Computed values

Crystal	Symmetry	Functional	λ at the reflectance dip [nm]	dip reflectivity R<sub>dip</sub> [%]
SnHf<sub>5</sub>Sb<sub>2</sub>	I4/mcm, No. 140	DFT (r2SCAN)	400	40
RhBa<sub>2</sub>O<sub>4</sub>	I4/mmm, No. 139	DFT (r2SCAN)	400	13
Ca2Cu3AgSb4	P-4m2	DFT (r2SCAN)	680	34
Zr2As2TeS	Imm2	DFT (r2SCAN)	420	41
Sc2In	P63/mmc	DFT (r2SCAN)	480	40
BaNiIrZn	R3m	DFT (r2SCAN)	470	45
Mg<sub>2</sub>ScSr	P4/mmm, No. 123	DFT (r2SCAN)	600	49
ZnMgCa<sub>2</sub>N	P4/mmm, No. 123	DFT (r2SCAN)	570	24
Au<sub>4</sub>Sc<sub>2</sub>YSi<sub>4</sub>	Immm, No. 71	DFT (r2SCAN)	450	47
MgTaRuRh	F-43m	DFT (r2SCAN)	550	46
Mg5PdIn4	P4/mmm	DFT (r2SCAN)	440	77
Mg<sub>2</sub>Sc<sub>5</sub>	I4/mmm, No. 139	DFT (r2SCAN)	450	46